| Formula | Space group | Functional | Result |
|---|---|---|---|
| AcPtAl4Si2 | P4/mmm | r2SCAN | EFG asymmetry parameter η at the Si site 0.00 |
| Sr4ZnFe3O12 | Im-3m | r²SCAN+U | EFG asymmetry parameter η at the Fe site 0.00 |
| chalcopyrite GaAlAs2 | - | r2SCAN | EFG asymmetry parameter η at the As site 0.94; absolute value of eQV_zz/h at the arsenic nucleus 36.0 MHz; highest nuclear quadrupole resonance frequency of arsenic 20.5 MHz |
| RhIr(BO3)2 | R-3 | r2SCAN | EFG asymmetry parameter η at the Rh site 0.00; EFG asymmetry parameter η at the B site 0.00 |
| WPtAu | P4/nmm | r2SCAN | EFG asymmetry parameter η at the W site 0.00 |
| KLi4Cu3F12 | Im-3 | r2SCAN | EFG asymmetry parameter η at the Cu site 0.04; absolute value of eQV_zz/h at the copper nucleus 91.9 MHz; highest nuclear quadrupole resonance frequency of copper 46.0 MHz; F-site Vzz 11.9 ×10²¹ V/m²; EFG asymmetry parameter η at the F site 0.27 |
| FePd2Pt6 | P42/mnm | r2SCAN | EFG asymmetry parameter η at the Fe site 0.98; EFG asymmetry parameter η at the Pd site 0.26 |
| TbCu3Fe4O12 | Im-3 | r²SCAN+U | EFG asymmetry parameter η at the Fe site 0.00; O-site Vzz 8.31 ×10²¹ V/m²; EFG asymmetry parameter η at the O site 0.96; absolute value of eQV_zz/h at the oxygen nucleus 5.14 MHz; highest nuclear quadrupole resonance frequency of oxygen 1.37 MHz |
| SrGd2O4 | Fd-3m | r2SCAN | EFG asymmetry parameter η at the O site 0.01; absolute value of eQV_zz/h at the oxygen nucleus 0.686 MHz; highest nuclear quadrupole resonance frequency of oxygen 0.206 MHz |
| Mn2RuRh | P4/mmm | r2SCAN | EFG asymmetry parameter η at the Rh site 0.00 |
| BaRu4As12 | Im-3 | r2SCAN | EFG asymmetry parameter η at the As site 0.59; absolute value of eQV_zz/h at the arsenic nucleus 100 MHz; highest nuclear quadrupole resonance frequency of arsenic 52.9 MHz |
| Co4RhPt3 | C2/m | r2SCAN | EFG asymmetry parameter η at the Rh site 0.95 |
| Ba4LaTa3O12 | Im-3m | r2SCAN | EFG asymmetry parameter η at the Ta site 0.00; absolute value of eQV_zz/h at the tantalum nucleus 4316 MHz; highest nuclear quadrupole resonance frequency of tantalum 925 MHz |
| Y2MgZn | P4/mmm | r2SCAN | EFG asymmetry parameter η at the Zn site 0.00; absolute value of eQV_zz/h at the zinc nucleus 1.00 MHz; highest nuclear quadrupole resonance frequency of zinc 0.300 MHz |
| C6H16AuBF4N4 | C2/c | r²SCAN+rVV10 | EFG asymmetry parameter η at the B site 0.98; absolute value of eQV_zz/h at the boron nucleus 0.020 MHz; highest nuclear quadrupole resonance frequency of boron 0.012 MHz |
| BaSr2Au | R-3m | r2SCAN | EFG asymmetry parameter η at the Ba site 0.00 |